Calculated properties

CuAlF5 [Immm] by HSE06 hybrid DFT → calculated bandgap energy 4.8 eV
tetragonal Ir-Pt-Sn compound IrPtSn$_4$ [P4/mmm, tetragonal], under biaxial strain of -0.8% in the (001) plane by DFT (PBEsol) → calculated bandgap energy 0.0 eV
Li2SnGeS4 [Cm] by HSE06 hybrid DFT → calculated bandgap energy 2.7 eV
VGeP [P4/nmm] by HSE06 hybrid DFT → calculated bandgap energy 0.0 eV